With r2SCAN+rVV10, we obtain for the 57Fe Mössbauer spectrum of C12H8Ag2FeN8 (No. 15) a δ(Fe) relative to α-Fe of 0.30 mm/s, a quadrupole splitting (QS) at the Fe site of 0.70 mm/s, a principal EFG component Vzz at the Fe site of 3.68 ×10²¹ V/m² and a Fe quadrupolar asymmetry parameter ηQ of 0.96.